HSE06 + spin-orbit coupling gives NbO2 (C2/m) a undoped conductivity over relaxation time (300 K) of 0.0058 ×10¹⁸ per Ω m s, a undoped conductivity over relaxation time (600 K) of 0.37 ×10¹⁸ per Ω m s and a undoped conductivity over relaxation time (900 K) of 1.7 ×10¹⁸ per Ω m s.